Simulation summary

We ran r2SCAN meta-GGA on SrCaNi8Sn4 [I422, tetragonal] (+2.4% biaxial strain in the (110) plane) and found that its εzz (z normal to the (110) plane) is -3.003 %.